compound; symmetry; method; average volume per atom [Å³/atom]
Au1 I5 Rb6; C2/m; r2SCAN+rVV10; 47.3